DFT-r2SCAN gives BeK2O2 (space group P2_1/c, monoclinic) a shear modulus of 14 GPa and a modulus of elasticity in tension of 36 GPa. DFT-r2SCAN predicts that Ag3La4Si (space group P4/mmm, tetragonal) has a mean La Bader volume of 24.5 Å3, a mean Ag Bader volume of 30.6 Å3 and a mean Si Bader volume of 28.6 Å3. DFT-r2SCAN predicts that a Hf5C4N(100) slab (space group C2/m, monoclinic) (thickness t = 14.1 Å) has an E_surf of 4.2 J/m^2. r2SCAN+rVV10 predicts that a self-trapped hole in chalcopyrite MgSnAs2 (space group I-42d) (remark: no self-trapped carrier was found) has a polaron stabilization energy of 0.00 eV. PET-OMat-S (machine-learned potential) predicts that Al3In3NP5 (space group P3m1, trigonal) (under 3 GPa pressure) (remark: without LO-TO splitting) has a highest phonon wavenumber at q = 0 (without LO–TO splitting) of 515 1/cm. DFT-r2SCAN gives HeZn6O6 (space group Pm-3, cubic) an effective mass of electrons of 0.32 mₑ. DFT-r2SCAN gives YCo2Ga2B (space group P4/mmm) an average partial charge on yttrium by Bader partitioning of 1.68 e, an average partial charge on cobalt by Bader partitioning of -0.26 e, an average partial charge on gallium by Bader partitioning of -0.29 e and an average partial charge on boron by Bader partitioning of -0.59 e. EAM (force field) predicts that Fe2Pt2NiAuCu2 (space group P-4m2) (2 + 2 superlattice) has a V/N of 13 Å^3/atom. PET-OMAD-S (machine-learned potential) gives W2IrCuAl2 (space group F222) (remark: without LO-TO splitting) a highest phonon wavenumber at q = 0 (without LO–TO splitting) of 381 1/cm. DFT-r2SCAN predicts that a Bi atom occupying a Zr lattice site (Bi(Zr)) (site 1 of 2) in SnZr4S8 (space group R-3m, rhombohedral) (1/8 substitution) has a near-Fermi-level density of states (DOS, window half-width ≈ 0.4 eV) of 0.366 states/eV per atom. DFT-r2SCAN predicts that AlPt4Fe3 (space group Pmmm, orthorhombic) has a calculated bandgap of 0.0 eV. r2SCAN with HSE06 band edges predicts that a Cr atom occupying a Sn lattice site (Cr(Sn)) in stannic sulfite (space group P2_1/c, monoclinic) (remark: further charges may be stable) has an E_ZPL (electron capture, initial charge 0) of 2.93 eV, a Franck–Condon shift for electron capture at charge 0 of 0.71 eV, an average phonon energy ⟨ħω⟩ for electron trapping at a defect of charge 0 of 96 meV, a lower bound on the Huang–Rhys factor S for electron capture in charge state 0 of 7.4 and a peak photon energy emitted if electron capture by the 0 charge state is radiative of 2.21 eV.